First-principles data

SrSiN2 (I-42d) by r2SCAN -> volume of the unit cell 210.1 Å³, number of formula units Z 4, volume per atom 13.13 Å³
SrCaRu2P2 (Imma, No. 74) by PBEsol -> unit cell volume 525.5 Å³, number of formula units Z 4, volume per atom 21.89 Å³
AgAl3As2Te2 (Cmm2, No. 35) by r2SCAN+rVV10 -> conventional cell volume 419.2 Å³, number of formula units Z 2
α-gallium oxyhydroxide by r2SCAN -> cell volume V (Z = 4) 141.6 Å³, volume per atom 8.850 Å³
PtSe2O8 (C2/m, No. 12) by rev-vdW-DF2 -> conventional cell volume (Z = 2) 335.6 Å³
CdSbI (P2_1/m, No. 11) by LDA -> cell volume V (6 atoms) 214.8 Å³, volume per atom 35.81 Å³
Pb3Bi2S6 (R-3m, No. 166) by r2SCAN+rVV10 -> unit cell volume (hexagonal axes, 33 atoms) 862.6 Å³
Mg3HgS4 (Cmmm, No. 65) by PBEsol+D3 -> conventional cell volume 288.8 Å³, number of atoms in the cell 16
RhB2 (Pmmn, No. 59) by AM05 -> cell volume (6 atoms) 54.03 Å³
RbK2H3 (P-3m1, No. 164) by r2SCAN -> unit cell volume (Z = 1) 144.4 Å³
Pb4Te3Se (Pm-3m, No. 221) by PBE -> unit cell volume 273.5 Å³, number of formula units Z 1
Nb2C (Pnma) by GAM -> unit cell volume 166.0 Å³, number of atoms in the cell 12